DFT results

crystal & space group & theory & phonon free energy F$_{ph}$(50 K) [meV/atom] & phonon free energy F$_{ph}$(100 K) [meV/atom] & phonon free energy F$_{ph}$(200 K) [meV/atom] & phonon free energy F$_{ph}$(298 K) [meV/atom] & phonon free energy F$_{ph}$(600 K) [meV/atom] & phonon free energy F$_{ph}$(1000 K) [meV/atom] \\
\hline
orthorhombic Bi$_{2}$EuS$_{4}$ & Pnma, No. 62 & DFT-r2SCAN & 25 & 19 & -6 & -42 & -196 & -460 \\
cubic Cr$_{2}$Li$_{3}$Na$_{3}$F$_{12}$ & Ia$\bar{3}$d, No. 230 & r2SCAN+U & 57 & 55 & 45 & 26 & -69 & -251 \\
SNAS (NbAl$_{3}$Sr$_{3}$Si$_{2}$O$_{14}$) & - & DFT-r2SCAN & 80 & 79 & 71 & 56 & -23 & -180 \\
rhombohedral Ni$_{3}$Y & R$\bar{3}$m, No. 166 & DFT-r2SCAN & 32 & 29 & 12 & -16 & -145 & -375 \\